Computed values

Compound & Symmetry & System & Method & Remark & Result \\
\hline
tetragonal Ag$_2$InGaTe$_4$ & I-42m & electron carriers & r²SCAN with spin–orbit coupling & The undoped crystal's own electrons and holes change the coefficient by 10 μV/K or more up to 10¹⁹ per cm³ at 600 K and up to 10¹⁹ at 900 K, and the second set's often at heavier doping and lower temperature too. Those values hang on the gap, and on giving electrons and holes the same relaxation time. r2SCAN usually makes a gap too narrow. HSE06 gives these bands a gap of 0.43 eV & thermopower at 600 K for a doping level of 1e+18 cm⁻³ -136 uV/K; thermopower at 600 K for a doping level of 1e+19 cm⁻³ -175 uV/K; thermopower at 600 K for a doping level of 1e+20 cm⁻³ -101 uV/K \\
monoclinic Te$_3$Se$_4$ & C2/m & free holes & r²SCAN with spin–orbit coupling & The undoped crystal's own electrons and holes change the coefficient by 10 μV/K or more up to 10²¹ per cm³ at 300 K, up to 10²¹ at 600 K and up to 10²¹ at 900 K, and the second set's often at heavier doping and lower temperature too. Those values, of which some even have their sign reversed, hang on the overlap, and on giving electrons and holes the same relaxation time. r2SCAN can close a real gap. HSE06 gives these bands no gap & thermopower at 600 K for a doping level of 1e+18 cm⁻³ 4 uV/K; thermopower at 600 K for a doping level of 1e+19 cm⁻³ 4 uV/K; thermopower at 600 K for a doping level of 1e+20 cm⁻³ 2 uV/K; thermopower at 600 K for a doping level of 1e+21 cm⁻³ -3 uV/K \\
ScNbIr2Sb2 & Pmn21 & holes & HSE06 with spin–orbit coupling & - & thermopower at 600 K for a doping level of 1e+18 cm⁻³ 570 uV/K; thermopower at 600 K for a doping level of 1e+19 cm⁻³ 372 uV/K; thermopower at 600 K for a doping level of 1e+20 cm⁻³ 179 uV/K; thermopower at 600 K for a doping level of 1e+21 cm⁻³ 51 uV/K \\
tetragonal Sr$_5$Bi$_2$O$_2$ & P4/mmm & electron carriers & r²SCAN with spin–orbit coupling & The undoped crystal's own electrons and holes change the coefficient by 10 μV/K or more up to 10¹⁸ per cm³ at 600 K and up to 10¹⁹ at 900 K, and the second set's often at heavier doping and lower temperature too. Those values hang on the gap, and on giving electrons and holes the same relaxation time. r2SCAN usually makes a gap too narrow. HSE06 gives these bands a gap of 0.63 eV & thermopower at 600 K for a doping level of 1e+18 cm⁻³ -419 uV/K; thermopower at 600 K for a doping level of 1e+19 cm⁻³ -246 uV/K; thermopower at 600 K for a doping level of 1e+20 cm⁻³ -93 uV/K \\